First-principles data

* Sr2ZrSnO6 in Fm-3m: DFT (r2SCAN) unit cell volume 554.2 Å³, number of formula units Z 4
* YAu$_{4}$In$_{3}$ in R$\bar{3}$m: DFT (r2SCAN) unit cell volume (hexagonal axes, 24 atoms) 507.1 Å³
* Cu in Fm-3m: PET-OMat-S (machine-learned potential) unit cell volume (4 atoms) 47.13 Å³
* Ga$_{7}$AlSi$_{8}$O$_{28}$ in P1: DFT (r2SCAN) volume of the unit cell 478.7 Å³, number of formula units Z 1
* TaNbRu$_{2}$Co$_{2}$ in Imm2: DFT (r2SCAN) unit cell volume 166.6 Å³, number of formula units Z 2
* BaPbTeO$_{6}$ in P312: DFT (r2SCAN) unit cell volume (9 atoms) 149.9 Å³
* AlZrO$_{2}$N in P6$_{3}$/mmc: hybrid DFT (HSE06) unit-cell volume (Z = 2) 138.2 Å³, volume per atom 13.82 Å³
* CsZr$_{4}$Ga$_{2}$Sn$_{2}$ in Cmmm: DFT (r2SCAN) cell volume V 459.2 Å³, number of atoms in the cell 18, volume per atom 25.51 Å³
* Ba2Cu2In in Immm: DFT (r2SCAN) volume of the unit cell (10 atoms) 282.2 Å³
* PbSbO$_{2}$I in Cmcm: DFT (r2SCAN) cell volume 444.3 Å³, number of atoms in the cell 20
* Zr$_{4}$Cu$_{3}$As$_{8}$ in P$\bar{4}$m2: DFT (r2SCAN) conventional cell volume 265.5 Å³, number of atoms in the cell 15
* Sn$_{3}$GeO$_{8}$ in Cmmm: PET-MAD-S 1.6 (machine-learned potential) unit-cell volume 272.8 Å³, number of formula units Z 2